Simulation summary

crystal & space group & method & volume of the unit cell [Å³] & number of formula units Z & volume per atom [Å³] \\
\hline
As2O6Pb & P-31m, no. 162 & PET-OMat-S (machine-learned potential) & 119.3 & 1 & 13.26 \\